Simulation summary

Calculations on F on Se's site in AgCuCdSiSe4 (space group I-4) with r2SCAN with HSE06 band edges yield a transition level above valence band (+1/0) of 1.36 eV and a transition level below conduction band (+1/0) of 0.01 eV.

Calculations on N_Te in CaAgSbTe₃ (space group No. 11) (site 2e at 0.58 0.25 0.34) with r2SCAN+rVV10 with HSE06 band edges yield a transition level above valence band (0/-1) of 0.00 eV and a transition level below conduction band (0/-1) of 1.21 eV.